Calculated properties

Y4N2S3 (C2/m), at 600 K
functional: r²SCAN
a-axis lattice thermal conductivity: 3.4 W/(m K)
b-axis lattice thermal conductivity: 6.5 W/(m K)
lattice thermal conductivity κ$_l$ in the c direction: 3.5 W/(m K)